Within LAK, CrB-type zirconium monosilicide is found to have a density of states within about 0.2 eV of the Fermi level of 0.266 states/eV per atom.
Hf$_5$Ir (C2/m) (in the Ta$_5$Ir lattice) was studied in HISS, where its density of states within about 0.2 eV of the Fermi level equals 0.839 states/eV per atom.
The (110) surface of ZrTaIr2 (P4/mmm) (8.4 Å film) was studied in optB88-vdW, where its density of states within about 0.2 eV of the Fermi level equals 0.909 states/eV per atom.
TiPtGe (P$\bar{6}$m2) was studied in DFT (PBEsol), where its density of states within about 0.2 eV of the Fermi level equals 0.480 states/eV per atom, its mean Fermi velocity equals 2.882 10⁵ m/s, its shear modulus (Hill average) equals 70.96 GPa, its Young's modulus (Hill average) equals 188.9 GPa, its elastic constant C11 equals 321.1 GPa and its elastic constant C12 equals 203.8 GPa.
MoRu$_3$Co$_2$ (P$\bar{6}$m2) was studied in vdW-DF-C09, where its density of states within about 0.2 eV of the Fermi level equals 1.131 states/eV per atom, its spin polarisation near the Fermi level equals 1.72 % and its largest spin moment on one atom equals 0.943 μB.
Within LAK, WRuSiGe$_3$ (Cm) is found to have a density of states within about 0.2 eV of the Fermi level of 0.344 states/eV per atom.
Fe$_7$Al$_2$ (P$\bar{3}$m1) was studied in OFR2, where its density of states within about 0.2 eV of the Fermi level equals 0.692 states/eV per atom, its spin polarisation near the Fermi level equals -19.75 % and its largest spin moment on one atom equals 2.344 μB.
The (001) surface of NbSn2 (I4/mmm) (4.6 Å film) was studied in r2SCAN+D3(BJ)-ATM, where its density of states within about 0.2 eV of the Fermi level equals 0.964 states/eV per atom.
Within HSE06 hybrid DFT, FeAl$_4$ (I4/m) is found to have a density of states within about 0.2 eV of the Fermi level of 0.334 states/eV per atom.
Within DFT (PBEsol), orthorhombic SrCuO$_2$ ([001] axis strained by -3.6%, remaining dimensions unchanged) is found to have a density of states within about 0.2 eV of the Fermi level of 0.170 states/eV per atom, an energy relative to the unstrained cell of 15.11 meV/atom and a uniaxial stress, positive in tension of -9.695 GPa.
Ti$_2$CSb(11$\bar{2}$0) (R$\bar{3}$m) (6.4 Å slab) was studied in HSE06 hybrid DFT, where its density of states within about 0.2 eV of the Fermi level equals 0.363 states/eV per atom.
Within HSE06 hybrid DFT, YbScRh$_2$Te$_2$ (P$\bar{4}$m2) is found to have a density of states within about 0.2 eV of the Fermi level of 0.375 states/eV per atom.